First-principles data

r²SCAN+D3(BJ) gives ZrPt2S3Se3 in P3m1 a lowest q = 0 optical phonon frequency ν_opt (minus sign if imaginary) of 24.03 cm-1.

HSE06 hybrid DFT gives SrCa2Ga4 in Immm (+3.6% biaxial strain in the (001) plane) a lowest q = 0 optical phonon frequency ν_opt (minus sign if imaginary) of 60.20 cm-1.